Calculated properties

Task: estimate the HSE06 hybrid DFT result for the Nb 3d5/2 core level of Ba4Nb2O9 (space group P63/m).
Answer: VBM-referenced binding energy (BE) 202.72 eV

Q: What does r2SCAN meta-GGA give for the 1s core orbital of oxygen in LiNbO3-type magnesium titanium trioxide (reference: IrO2, in space group 136)?
A: The VBM-referenced binding energy (BE) is 527.50 eV, the ΔBE is -2.50 eV, the initial-state core-level shift is -4.01 eV and the BE shift due to core-hole screening is 1.51 eV.